According to r²SCAN+SOC, monoclinic NbV2C2 (C2/c) has a unit cell volume of 224.0 Å³ and a number of formula units Z of 4.
According to SevenNet-l3i5 (machine-learned potential), tetragonal UPTe (P4/nmm) (remark: doubtful: it relaxed to a cell whose proportions differ from the given one's by over 8%) has a conventional cell volume of 141.1 Å³, a number of atoms in the cell of 6 and a volume per atom of 23.52 Å³.
According to DFT-HSE06, tetragonal YAl2 (I4/mmm) has a cell volume of 127.3 Å³ and a number of atoms in the cell of 6.
According to MS-B86bl, tetragonal ScLaSe2 (P4/mmm) has a conventional cell volume (4 atoms) of 100.5 Å³.
At the r²SCAN+rVV10 level, rhombohedral InYSe2 (R-3m) shows a conventional cell volume (hexagonal axes, Z = 3) of 336.4 Å³.
At the PET-OMAD-S (machine-learned potential) level, tetragonal Mo8Cu (I4/mmm) shows a unit cell volume of 269.8 Å³ and a number of formula units Z of 2.
According to SCAN, tetragonal Ir2VMo (P4/mmm) has a unit cell volume of 55.25 Å³ and a number of atoms in the cell of 4.
At the DFT-r2SCAN level, tetragonal PtNi3Zr2Si4 (P-4m2) shows a unit cell volume of 141.1 Å³ and a number of atoms in the cell of 10.
According to MACE-MPA-0 (machine-learned potential), trigonal BiSnCd2Au (P3m1) has a cell volume (5 atoms) of 137.1 Å³.
At the revPBE level, orthorhombic HfO2 (Pca21) shows a cell volume (12 atoms) of 139.1 Å³.
According to DFT (LDA), hexagonal BiCl5 (P63/mmc) has a volume of the conventional unit cell (Z = 2) of 344.1 Å³.
According to r²SCAN+rVV10, Cs3VO3Se (P21/m) has a cell volume of 419.8 Å³ and a number of formula units Z of 2.
According to DFT-PBEsol, orthorhombic Ga2TaScAs2 (F222) has a volume of the unit cell of 399.1 Å³, a number of atoms in the cell of 24 and a volume per atom of 16.63 Å³.
At the DFT-PBE level, B2 AgMg (Pm-3m) shows a conventional cell volume of 37.02 Å³ and a number of formula units Z of 1.
According to DFT-r2SCAN, Pb4Sn3S7 (Imm2) has a unit cell volume (Z = 2) of 721.7 Å³.
At the DFT-r2SCAN level, rhombohedral Al2In2NSb3 (R3m) shows a unit cell volume (hexagonal axes) of 649.9 Å³ and a number of formula units Z of 3.